crystal; space group; theory; remark; result
ordered In0.2Ga0.8Sb; R3m; r2SCAN+rVV10; -; "formation energy relative to the convex hull 15 meV/atom; cohesive energy Ec 3.07 eV atom⁻¹; calculated density 5.61 g/cm^3; energy of formation including the spin-orbit interaction -0.191 eV atom⁻¹"
Rb4Mn3F10; I4/mmm; r2SCAN+U; -; "formation energy relative to the convex hull 0.0 meV/atom; calculated density 4.17 g/cm^3"
CsNa2VO4; I-42m; r2SCAN meta-GGA; -; "formation energy relative to the convex hull 31 meV/atom; cohesive energy Ec 4.69 eV atom⁻¹; calculated density 3.65 g/cm^3"
RhSnTe; P21/c; r2SCAN meta-GGA; -; "formation energy relative to the convex hull 0.0 meV/atom; cohesive energy Ec 4.18 eV atom⁻¹; calculated density 8.55 g/cm^3; energy of formation including the spin-orbit interaction -0.520 eV atom⁻¹"
CaLaAgS3; Pnma; r2SCAN meta-GGA; -; "formation energy relative to the convex hull 92 meV/atom; cohesive energy Ec 4.79 eV atom⁻¹; calculated density 4.59 g/cm^3"
NdAuO3; Pbcm; r2SCAN meta-GGA; 4f levels left out; "formation energy relative to the convex hull 0.0 meV/atom; calculated density 8.91 g/cm^3; energy of formation including the spin-orbit interaction -2.039 eV atom⁻¹"
Cu5MgCl12; C2/m; r2SCAN+U+rVV10; -; "formation energy relative to the convex hull 13 meV/atom; calculated density 3.35 g/cm^3"
Na3AmV2O8; P21/c; r2SCAN meta-GGA; -; "formation energy relative to the convex hull 9 meV/atom; cohesive energy Ec 5.31 eV atom⁻¹; calculated density 4.59 g/cm^3; energy of formation including the spin-orbit interaction -2.640 eV atom⁻¹"
NaH6TeO6F; R3; r2SCAN+rVV10; -; "formation energy relative to the convex hull 0.0 meV/atom; cohesive energy Ec 3.71 eV atom⁻¹; calculated density 3.31 g/cm^3; energy of formation including the spin-orbit interaction -1.330 eV atom⁻¹"
YAgF4; Pnma; r2SCAN meta-GGA; -; "formation energy relative to the convex hull 0.0 meV/atom; cohesive energy Ec 5.14 eV atom⁻¹; calculated density 5.80 g/cm^3"
Rb2CaEuSb2; P-4m2; r2SCAN+rVV10; -; "formation energy relative to the convex hull 13 meV/atom; cohesive energy Ec 2.93 eV atom⁻¹; calculated density 4.03 g/cm^3; energy of formation including the spin-orbit interaction -0.952 eV atom⁻¹"
RbCrV2O7; P2/c; r2SCAN+U; -; "formation energy relative to the convex hull 4 meV/atom; calculated density 4.23 g/cm^3"
Ag2MgF8; P21/c; r2SCAN meta-GGA; -; "formation energy relative to the convex hull 0.0 meV/atom; cohesive energy Ec 3.21 eV atom⁻¹; calculated density 4.45 g/cm^3"
C25H32F6NO2PRu; P1; r2SCAN+rVV10; -; "formation energy relative to the convex hull 112 meV/atom; cohesive energy Ec 4.76 eV atom⁻¹; calculated density 1.74 g/cm^3"
Rb2PuTa3O12; R-3m; r2SCAN meta-GGA; -; "formation energy relative to the convex hull 34 meV/atom; cohesive energy Ec 6.27 eV atom⁻¹; calculated density 6.51 g/cm^3; energy of formation including the spin-orbit interaction -2.823 eV atom⁻¹"
FeSb3(PO4)6; R3; r2SCAN+U; -; "formation energy relative to the convex hull 0.0 meV/atom; calculated density 3.70 g/cm^3; energy of formation including the spin-orbit interaction -2.154 eV atom⁻¹"
BaCuBS3; C2/m; r2SCAN meta-GGA; -; "formation energy relative to the convex hull 44 meV/atom; cohesive energy Ec 4.61 eV atom⁻¹; calculated density 3.86 g/cm^3"
BaZnNpO5; C2/c; r2SCAN meta-GGA; -; "formation energy relative to the convex hull 69 meV/atom; cohesive energy Ec 5.56 eV atom⁻¹; calculated density 6.68 g/cm^3; energy of formation including the spin-orbit interaction -2.840 eV atom⁻¹"
CsK2Ag3Sb2; R-3m; r2SCAN+rVV10; -; "formation energy relative to the convex hull 0.0 meV/atom; cohesive energy Ec 2.64 eV atom⁻¹; calculated density 5.09 g/cm^3; energy of formation including the spin-orbit interaction -0.425 eV atom⁻¹"
NiMn(PO4)2; R3; r2SCAN+U; -; "formation energy relative to the convex hull 44 meV/atom; calculated density 3.69 g/cm^3"
NiB2O4; I-42d; r2SCAN+U; -; "formation energy relative to the convex hull 31 meV/atom; calculated density 3.79 g/cm^3"
MgTa2(P2O7)3; P21/c; r2SCAN meta-GGA; -; "formation energy relative to the convex hull 0.0 meV/atom; cohesive energy Ec 5.87 eV atom⁻¹; calculated density 3.76 g/cm^3; energy of formation including the spin-orbit interaction -2.616 eV atom⁻¹"
Ba3CrO5; I4/mcm; r2SCAN+U; -; "formation energy relative to the convex hull 0.0 meV/atom; calculated density 5.81 g/cm^3"
AgS2O7; P-1; r2SCAN meta-GGA; -; "formation energy relative to the convex hull 0.0 meV/atom; cohesive energy Ec 3.94 eV atom⁻¹; calculated density 3.09 g/cm^3"